DFT results

cubic strontium titanate (#221) by r²SCAN+U+rVV10 -> total spin moment per formula unit 0.00 μB